{"formula": "rhombohedral Mg2CdZnO4", "sg": "R-3m", "xc": "PBEsol", "unit cell volume (hexagonal axes) [Å³]": 248.3, "number of atoms in the cell": 24}
{"formula": "trigonal Cu2HfI6", "sg": "P-3", "xc": "r2SCAN+rVV10", "unit-cell volume (9 atoms) [Å³]": 304.0, "volume per atom [Å³]": 33.78}
{"formula": "tetragonal V2MoAl", "sg": "P4_2/mmc", "xc": "PET-OMat-S (machine-learned potential)", "volume of the unit cell [Å³]": 115.1, "number of atoms in the cell": 8}
{"formula": "monoclinic Cu3GeO4", "sg": "Cm", "xc": "rev-vdW-DF2", "volume of the conventional unit cell (Z = 2) [Å³]": 178.6}
{"formula": "orthorhombic Pb2SSe", "sg": "Amm2", "xc": "rev-vdW-DF2", "unit cell volume [Å³]": 219.0, "number of formula units Z": 2}
{"formula": "monoclinic BaLa5Ir3", "sg": "C2/m", "xc": "r²SCAN", "cell volume V [Å³]": 1272, "number of formula units Z": 4}
{"formula": "cubic SiSn", "sg": "Fm-3m", "xc": "PW91", "unit cell volume [Å³]": 185.2, "number of formula units Z": 4}
{"formula": "orthorhombic SbNO2Cl6", "sg": "Cmmm", "xc": "SevenNet-l3i5+D3(BJ) (machine-learned potential)", "unit cell volume (Z = 2) [Å³]": 481.3, "volume per atom [Å³]": 24.06}